Q: What does r2SCAN meta-GGA give for SrZr₄Se₈ (strontium zirconium selenide) in R3̄m?
A: The superconducting gap Δ is 0.10 meV, the London penetration depth λL is 88 nm, the coherence length is 640 nm, the Sommerfeld constant γ including the electron-phonon factor (1 + λ) is 17 mJ/(K² mol of formula units), the electronic density of states N(EF) for both spin directions is 0.38 per eV per atom and the unscreened plasma energy ħω_pl is 2.7 eV.

Task: estimate the r2SCAN meta-GGA result for HfTiN₂ (hafnium titanium nitride) in P4/mmm.
Answer: superconducting gap Δ 2.7 meV, relative spread of SC gap values 66 %, London penetration depth λL 36 nm, coherence length 31 nm, Sommerfeld constant γ including the electron-phonon factor (1 + λ) 7.7 mJ/(K² mol of formula units) and electronic density of states N(EF) for both spin directions 0.40 per eV per atom